Calculated properties

When In₄Ni₁₅V (space group P4/mmm, tetragonal) is calculated with DFT (r2SCAN), the energy above the convex hull is 45 meV/atom, the cohesive energy is 4.29 eV atom⁻¹, the Fermi-level density of states is 0.59 per eV per atom, the unenhanced Sommerfeld coefficient γ is 27.6 mJ/(mol K²) and the mass per unit volume is 9.42 g/cc.
When Cu₂Pt₃Mg₂ (space group Cmmm, orthorhombic) is calculated with DFT (r2SCAN), the energy above the convex hull is 105 meV/atom, the cohesive energy is 4.53 eV atom⁻¹, the Fermi-level density of states is 0.31 per eV per atom, the unenhanced Sommerfeld coefficient γ is 5.11 mJ/(mol K²), the mass per unit volume is 12.46 g/cc and the heat of formation with spin-orbit effects included is -0.474 eV atom⁻¹.
When GaNbAu₂ (space group P4/mmm, tetragonal) is calculated with DFT (r2SCAN), the energy above the convex hull is 120 meV/atom, the cohesive energy is 4.14 eV atom⁻¹, the Fermi-level density of states is 0.45 per eV per atom, the unenhanced Sommerfeld coefficient γ is 4.24 mJ/(mol K²), the mass per unit volume is 13.52 g/cc and the heat of formation with spin-orbit effects included is -0.135 eV atom⁻¹.
We ran DFT (r2SCAN) on Ga₁₆Pt₉Ba₂ (space group Immm, orthorhombic) and found that its energy above the convex hull is 5 meV/atom, its cohesive energy is 4.44 eV atom⁻¹, its Fermi-level density of states is 0.36 per eV per atom, its unenhanced Sommerfeld coefficient γ is 22.7 mJ/(mol K²), its mass per unit volume is 10.83 g/cc and its heat of formation with spin-orbit effects included is -0.697 eV atom⁻¹.
We ran r2SCAN+rVV10 on Bi₃La₄As (space group Cmmm, orthorhombic) and found that its energy above the convex hull is 29 meV/atom, its cohesive energy is 4.86 eV atom⁻¹, its Fermi-level density of states is 0.08 per eV per atom, its unenhanced Sommerfeld coefficient γ is 1.52 mJ/(mol K²), its mass per unit volume is 7.55 g/cc and its heat of formation with spin-orbit effects included is -1.405 eV atom⁻¹.
We ran DFT (r2SCAN) on AuSc₄GeC₂ (space group P6̄m2, hexagonal) and found that its energy above the convex hull is 55 meV/atom, its cohesive energy is 5.56 eV atom⁻¹, its Fermi-level density of states is 0.33 per eV per atom, its unenhanced Sommerfeld coefficient γ is 6.32 mJ/(mol K²), its mass per unit volume is 5.89 g/cc and its heat of formation with spin-orbit effects included is -0.729 eV atom⁻¹.
When Ba2MnInSe5 (space group Cmc21) is calculated with r2SCAN+rVV10, the energy above the convex hull is 80 meV/atom, the cohesive energy is 4.11 eV atom⁻¹, the Fermi-level density of states is 0.29 per eV per atom, the unenhanced Sommerfeld coefficient γ is 6.21 mJ/(mol K²) and the mass per unit volume is 5.47 g/cc.
We ran r2SCAN+rVV10 on TaSe3 (space group P21/m) and found that its energy above the convex hull is 0.0 meV/atom, its cohesive energy is 4.87 eV atom⁻¹, its Fermi-level density of states is 0.15 per eV per atom, its unenhanced Sommerfeld coefficient γ is 1.44 mJ/(mol K²), its mass per unit volume is 7.94 g/cc and its heat of formation with spin-orbit effects included is -0.758 eV atom⁻¹.
When Sc₂N (space group I4₁/amd, tetragonal) is calculated with DFT (r2SCAN), the energy above the convex hull is 68 meV/atom, the cohesive energy is 5.68 eV atom⁻¹, the Fermi-level density of states is 0.48 per eV per atom, the unenhanced Sommerfeld coefficient γ is 3.36 mJ/(mol K²) and the mass per unit volume is 3.60 g/cc.
When CuIrLaCa (space group Amm2, orthorhombic) is calculated with DFT (r2SCAN), the energy above the convex hull is 54 meV/atom, the cohesive energy is 4.66 eV atom⁻¹, the Fermi-level density of states is 0.55 per eV per atom, the unenhanced Sommerfeld coefficient γ is 5.16 mJ/(mol K²), the mass per unit volume is 7.58 g/cc and the heat of formation with spin-orbit effects included is -0.382 eV atom⁻¹.
When GaPdBa₂ (space group R3m, rhombohedral) is calculated with r2SCAN+rVV10, the energy above the convex hull is 6 meV/atom, the cohesive energy is 3.52 eV atom⁻¹, the Fermi-level density of states is 0.73 per eV per atom, the unenhanced Sommerfeld coefficient γ is 6.84 mJ/(mol K²) and the mass per unit volume is 4.92 g/cc.
We ran DFT (r2SCAN) on NiTi₂P (space group P2₁/m, monoclinic) and found that its energy above the convex hull is 38 meV/atom, its cohesive energy is 5.30 eV atom⁻¹, its Fermi-level density of states is 0.61 per eV per atom, its unenhanced Sommerfeld coefficient γ is 5.76 mJ/(mol K²) and its mass per unit volume is 5.55 g/cc.
We ran DFT (r2SCAN) on Gd2HfN3 (space group P-3m1) and found that its energy above the convex hull is 11 meV/atom, its cohesive energy is 6.65 eV atom⁻¹, its Fermi-level density of states is 0.18 per eV per atom, its unenhanced Sommerfeld coefficient γ is 2.52 mJ/(mol K²), its mass per unit volume is 10.7 g/cc and its heat of formation with spin-orbit effects included is -1.853 eV atom⁻¹.
When ZnLa₂ (space group Cmcm, orthorhombic) is calculated with DFT (r2SCAN), the energy above the convex hull is 24 meV/atom, the cohesive energy is 3.33 eV atom⁻¹, the Fermi-level density of states is 1.04 per eV per atom, the unenhanced Sommerfeld coefficient γ is 7.38 mJ/(mol K²) and the mass per unit volume is 6.28 g/cc.
When RhMoTi₂ (space group P4/mmm, tetragonal) is calculated with DFT (r2SCAN), the energy above the convex hull is 16 meV/atom, the cohesive energy is 5.66 eV atom⁻¹, the Fermi-level density of states is 0.61 per eV per atom, the unenhanced Sommerfeld coefficient γ is 5.76 mJ/(mol K²) and the mass per unit volume is 8.13 g/cc.
When SnY₄AsS₂ (space group Imma, orthorhombic) is calculated with DFT (r2SCAN), the energy above the convex hull is 61 meV/atom, the cohesive energy is 5.34 eV atom⁻¹, the Fermi-level density of states is 0.29 per eV per atom, the unenhanced Sommerfeld coefficient γ is 5.52 mJ/(mol K²), the mass per unit volume is 5.22 g/cc and the heat of formation with spin-orbit effects included is -1.777 eV atom⁻¹.
We ran DFT (r2SCAN) on Zn₂LaAs₂ (space group P3̄m1, trigonal) and found that its energy above the convex hull is 71 meV/atom, its cohesive energy is 3.33 eV atom⁻¹, its Fermi-level density of states is 0.34 per eV per atom, its unenhanced Sommerfeld coefficient γ is 3.95 mJ/(mol K²) and its mass per unit volume is 6.33 g/cc.
We ran r2SCAN+rVV10 on CsCe2S6 (space group Immm) and found that its energy above the convex hull is 15 meV/atom, its cohesive energy is 4.81 eV atom⁻¹, its Fermi-level density of states is 0.53 per eV per atom, its unenhanced Sommerfeld coefficient γ is 11.16 mJ/(mol K²) and its mass per unit volume is 3.91 g/cc.
We ran DFT (r2SCAN) on La2AgAu3Ge4 (space group P-4m2) and found that its energy above the convex hull is 10 meV/atom, its cohesive energy is 4.26 eV atom⁻¹, its Fermi-level density of states is 0.29 per eV per atom, its unenhanced Sommerfeld coefficient γ is 6.8 mJ/(mol K²), its mass per unit volume is 9.98 g/cc and its heat of formation with spin-orbit effects included is -0.627 eV atom⁻¹.
When GaPdHf (space group P6̄2m, hexagonal) is calculated with DFT (r2SCAN), the energy above the convex hull is 13 meV/atom, the cohesive energy is 5.18 eV atom⁻¹, the Fermi-level density of states is 0.25 per eV per atom, the unenhanced Sommerfeld coefficient γ is 1.80 mJ/(mol K²), the mass per unit volume is 11.5 g/cc and the heat of formation with spin-orbit effects included is -0.741 eV atom⁻¹.
We ran DFT (r2SCAN) on MoTi₅C₆ (space group C2/m, monoclinic) and found that its energy above the convex hull is 18 meV/atom, its cohesive energy is 7.08 eV atom⁻¹, its Fermi-level density of states is 0.31 per eV per atom, its unenhanced Sommerfeld coefficient γ is 8.9 mJ/(mol K²) and its mass per unit volume is 5.57 g/cc.
We ran r2SCAN+rVV10 on KRb₂Cs₂Sb₂As₂ (space group C2/m, monoclinic) and found that its energy above the convex hull is 11 meV/atom, its cohesive energy is 2.35 eV atom⁻¹, its Fermi-level density of states is 0.27 per eV per atom, its unenhanced Sommerfeld coefficient γ is 5.67 mJ/(mol K²), its mass per unit volume is 4.05 g/cc and its heat of formation with spin-orbit effects included is -0.590 eV atom⁻¹.
When Ho4Rh7Ge6 (space group Im-3m) is calculated with DFT (r2SCAN), the energy above the convex hull is 0.0 meV/atom, the Fermi-level density of states is 0.50 per eV per atom, the unenhanced Sommerfeld coefficient γ is 20.1 mJ/(mol K²) and the mass per unit volume is 10.48 g/cc.
We ran r2SCAN+U on HgCu₂BiLaSr₃O₁₀ (space group P1, triclinic) and found that its energy above the convex hull is 14 meV/atom, its Fermi-level density of states is 0.10 per eV per atom, its unenhanced Sommerfeld coefficient γ is 4.5 mJ/(mol K²), its mass per unit volume is 7.15 g/cc and its heat of formation with spin-orbit effects included is -2.063 eV atom⁻¹.